[r2SCAN+D3(BJ)] tetragonal CuAuHgSiSe₄ (space group I4̄, No. 82) (remark: doubtful: the cell and its end members may not have kept one structure): energy of mixing ΔE_mix (reference states: Cu₂HgSiSe₄ and Au₂HgSiSe₄, both in space group I4̄2m) = -1.903 meV/atom